LaFeO3 perovskite (Pnma, No. 62)
functional: a symmetry test for polarity (on r²SCAN+U's structure)
theoretical polarization switching field: 0 MV/cm